DFT-r2SCAN gives cubic Nb6RuPt in No. 200 an elastic constant C11 of 420 GPa, an elastic constant C12 of 120 GPa and an elastic constant C44 of 75.1 GPa. DFT-r2SCAN predicts that orthorhombic Bi2CuScS5 in No. 36 has an elastic constant C11 of 113 GPa, an elastic constant C12 of 10.8 GPa, an elastic constant C13 of 22.2 GPa, an elastic constant C22 of 24.1 GPa, an elastic constant C23 of 13.0 GPa and an elastic constant C33 of 55.6 GPa. DFT-r2SCAN gives triclinic Gd3AlCrS7 in No. 1 an elastic constant C24 of 1.0 GPa, an elastic constant C25 of -4.3 GPa, an elastic constant C26 of 0.8 GPa, an elastic constant C34 of -2.0 GPa, an elastic constant C35 of 1.3 GPa and an elastic constant C36 of -0.6 GPa. r2SCAN+rVV10 gives orthorhombic Ba3CaS4 in No. 65 an elastic constant C11 of 86.3 GPa, an elastic constant C12 of 18.3 GPa, an elastic constant C13 of 44.1 GPa, an elastic constant C22 of 111 GPa, an elastic constant C23 of 19.2 GPa and an elastic constant C33 of 83.6 GPa. DFT-r2SCAN predicts that monoclinic KLiTmF5 in No. 14 has an elastic constant C11 of 98.9 GPa, an elastic constant C12 of 39.9 GPa, an elastic constant C13 of 52.0 GPa, an elastic constant C22 of 91.4 GPa, an elastic constant C23 of 35.8 GPa and an elastic constant C33 of 115 GPa. r2SCAN+rVV10 predicts that Y6PdBr10 in P-1 has an elastic constant C11 of 48.0 GPa, an elastic constant C12 of 11.4 GPa, an elastic constant C13 of 9.4 GPa, an elastic constant C22 of 54.0 GPa, an elastic constant C23 of 12.2 GPa and an elastic constant C33 of 44.4 GPa. DFT-r2SCAN predicts that Zr2Ni2Zn3 in C2/m has an elastic constant C46 of -7.2 GPa. r2SCAN+rVV10 and r2SCAN gives orthorhombic Ba2CaBi2 in No. 36 an elastic constant C11 of 52.9 GPa, an elastic constant C12 of 21.0 GPa, an elastic constant C13 of 21.0 GPa, an elastic constant C22 of 43.0 GPa, an elastic constant C23 of 18.9 GPa and an elastic constant C33 of 26.7 GPa.